Calculated properties

LaBi3O4I4 in Amm2 by r²SCAN+rVV10 => conventional cell volume 600.0 Å³, number of atoms in the cell 24
HfZrCSi in P4/mmm by DFT-r2SCAN => conventional cell volume (4 atoms) 64.28 Å³, volume per atom 16.07 Å³
TaAsO in P2_1/c by MACE-MPA-0 (machine-learned potential) => cell volume V 190.2 Å³, number of atoms in the cell 12, volume per atom 15.85 Å³
Ag2PbSe3 in Cmc2_1 by DFT-PBEsol => unit-cell volume 671.4 Å³, number of formula units Z 4